First-principles data

At the r2SCAN with spin–orbit coupling level, Cu2SnTe3 in Imm2, No. 44 (remark: The undoped crystal's own electrons and holes change the coefficient by 10 μV/K or more up to 10²⁰ per cm³ at 300 K, up to 10²⁰ at 600 K and up to 10²¹ at 900 K, and the second set's often at heavier doping and lower temperature too. Those values, of which some even have their sign reversed, hang on the overlap, and on giving electrons and holes the same relaxation time. r2SCAN can close a real gap. HSE06 gives these bands no gap) shows a undoped conductivity over relaxation time (c, 300 K) of 16 ×10¹⁸ per Ω m s, a undoped conductivity over relaxation time (c, 600 K) of 18 ×10¹⁸ per Ω m s and a undoped conductivity over relaxation time (c, 900 K) of 22 ×10¹⁸ per Ω m s.

At the r2SCAN with spin–orbit coupling level, Ca5Te4S in Immm shows a undoped conductivity over relaxation time (900 K) of 0.00024 ×10¹⁸ per Ω m s.

According to HSE06 with spin–orbit coupling, SrYAgTe2Se in Cmcm, No. 63 has a undoped conductivity over relaxation time (900 K) of 0.00093 ×10¹⁸ per Ω m s.

At the HSE06 with spin–orbit coupling level, La2GeI2 in R-3m, No. 166 shows a undoped conductivity over relaxation time (a, 300 K) of 5.8e-05 ×10¹⁸ per Ω m s, a undoped conductivity over relaxation time (a, 600 K) of 0.066 ×10¹⁸ per Ω m s, a undoped conductivity over relaxation time (a, 900 K) of 0.89 ×10¹⁸ per Ω m s and a undoped conductivity over relaxation time (c, 300 K) of 1.7e-06 ×10¹⁸ per Ω m s.

According to r2SCAN with spin–orbit coupling, Rb2Au3Tl in Pmma (remark: The undoped crystal's own electrons and holes change the coefficient by 10 μV/K or more up to 10²⁰ per cm³ at 300 K, up to 10²⁰ at 600 K and up to 10²¹ at 900 K, and the second set's often at heavier doping and lower temperature too. Those values, of which some even have their sign reversed, hang on the overlap, and on giving electrons and holes the same relaxation time. r2SCAN can close a real gap. HSE06 gives these bands no gap) has a undoped conductivity over relaxation time (c, 300 K) of 35 ×10¹⁸ per Ω m s, a undoped conductivity over relaxation time (c, 600 K) of 37 ×10¹⁸ per Ω m s and a undoped conductivity over relaxation time (c, 900 K) of 39 ×10¹⁸ per Ω m s.

At the r2SCAN with spin–orbit coupling level, TaCoSi in Pnma, No. 62 (remark: The undoped crystal's own electrons and holes change the coefficient by 10 μV/K or more up to 10²¹ per cm³ at 300 K, up to 10²¹ at 600 K and up to 10²¹ at 900 K, and the second set's often at heavier doping and lower temperature too. Those values, of which some even have their sign reversed, hang on the overlap, and on giving electrons and holes the same relaxation time. HSE06 gives these bands no gap) shows a undoped conductivity over relaxation time (c, 300 K) of 36 ×10¹⁸ per Ω m s, a undoped conductivity over relaxation time (c, 600 K) of 41 ×10¹⁸ per Ω m s and a undoped conductivity over relaxation time (c, 900 K) of 46 ×10¹⁸ per Ω m s.

At the r2SCAN with spin–orbit coupling level, SnGeS2 in Pmc21 (remark: The undoped crystal's own electrons and holes change the coefficient by 10 μV/K or more up to 10¹⁸ per cm³ at 900 K, and the second set's often at heavier doping and lower temperature too. Those values hang on the gap, and on giving electrons and holes the same relaxation time. r2SCAN usually makes a gap too narrow. HSE06 gives these bands a gap of 1.28 eV) shows a undoped conductivity over relaxation time (a, 600 K) of 0.00017 ×10¹⁸ per Ω m s, a undoped conductivity over relaxation time (a, 900 K) of 0.010 ×10¹⁸ per Ω m s, a undoped conductivity over relaxation time (b, 600 K) of 0.00018 ×10¹⁸ per Ω m s, a undoped conductivity over relaxation time (b, 900 K) of 0.011 ×10¹⁸ per Ω m s, a undoped conductivity over relaxation time (c, 600 K) of 0.00017 ×10¹⁸ per Ω m s and a undoped conductivity over relaxation time (c, 900 K) of 0.013 ×10¹⁸ per Ω m s.

At the r2SCAN with spin–orbit coupling level, LaZnSbO in P4/nmm, No. 129 (remark: The undoped crystal's own electrons and holes change the coefficient by 10 μV/K or more up to 10¹⁹ per cm³ at 300 K, up to 10²⁰ at 600 K and up to 10²⁰ at 900 K, and the second set's often at heavier doping and lower temperature too. Those values, of which some even have their sign reversed, hang on the gap, and on giving electrons and holes the same relaxation time. r2SCAN can close a real gap. HSE06 gives these bands a gap of 0.36 eV) shows a undoped conductivity over relaxation time (a, 300 K) of 1.5 ×10¹⁸ per Ω m s, a undoped conductivity over relaxation time (a, 600 K) of 4.6 ×10¹⁸ per Ω m s, a undoped conductivity over relaxation time (a, 900 K) of 8.7 ×10¹⁸ per Ω m s, a undoped conductivity over relaxation time (c, 300 K) of 0.12 ×10¹⁸ per Ω m s, a undoped conductivity over relaxation time (c, 600 K) of 0.26 ×10¹⁸ per Ω m s and a undoped conductivity over relaxation time (c, 900 K) of 0.39 ×10¹⁸ per Ω m s.